First-principles data

Ta2Se [P4/nmm] | r2SCAN+D4 | interlayer sliding barrier: 5.92 meV/Å^2 | interlayer sliding barrier (at the harder gap if there are two): 5.92 meV/Å^2
Na4Ho3YSe8 [R-3m] | r2SCAN+rVV10 | cell volume per atom: 24.9 Å³ per atom
BiGa2Ag3Se6 [C2/m], same cell size and shape as Ag3InGa2Se6 | BEEF-vdW | D(E) averaged from about 0.4 eV below to about 0.4 eV above EF: 0.165 states/eV per atom
Ba2Ga [I4/mcm] | r²SCAN | cell volume per atom: 43.9 Å³ per atom